Cu5Al3 (space group No. 156) by DFT-HSE06 → unit cell volume (Z = 1) 107.5 Å³
MnFePdNi (space group No. 99) by PET-OMat-S (machine-learned potential) → unit cell volume (4 atoms) 52.26 Å³
Co2NiSn6 (space group No. 164) by vdW-DF-cx → unit cell volume (Z = 1) 178.9 Å³
KYbSe2 (space group No. 194) by ωB97X → unit cell volume (Z = 2) 228.2 Å³
Hg4TeSe3 (space group No. 215) by DFT-PBEsol → unit cell volume 242.8 Å³, number of formula units Z 1
CV2 (space group Pbcn) by DFT-r2SCAN → unit cell volume 129.9 Å³, number of atoms in the cell 12
Cs2CaInSb2 (space group No. 72) by r²SCAN+rVV10 → unit cell volume (24 atoms) 966.0 Å³, volume per atom 40.25 Å³
Y5AlN6 (space group No. 65) by PET-OMat-S (machine-learned potential) → unit cell volume (Z = 2) 335.2 Å³